Calculated properties

Au1 Ni1 O2 [R-3m] | WC | total spin moment 0.93 μB/formula unit
Os1 Pt1 Sb2 Zr2 [P2_1/m] | DFT (r2SCAN) | total spin moment 0.00 μB/formula unit